Cr1 N2 Ti1 W2 [P4mm] was studied in r2SCAN+rVV10, where its computed band-gap energy equals 0.0 eV.
Ba1 I4 [P-1] was studied in r2SCAN+rVV10, where its principal component of the electric field gradient at the barium site equals 4.62 ×10²¹ V/m², its Ba-site field-gradient asymmetry parameter equals 0.67, its magnitude of the Ba quadrupole coupling constant equals 26.4 MHz and its highest-frequency Ba NQR line equals 14.1 MHz.
Al2 O9 Y4 [P2_1/c] was studied in r2SCAN meta-GGA, where its highest polar LO phonon frequency equals 916 cm⁻¹.
KNa2SbSe3S [Cm] was studied in GGA-PBEsol, where its lowest zone-centre optic mode frequency (negative when imaginary) equals 54.12 cm⁻¹.